First-principles data

FePO4 (P6422) / r2SCAN+U / formation energy from the elements -2.16 eV/atom; vs expt.: FePO4 (phase not stated): formation enthalpy = -1297.5 kJ/mol (298 K)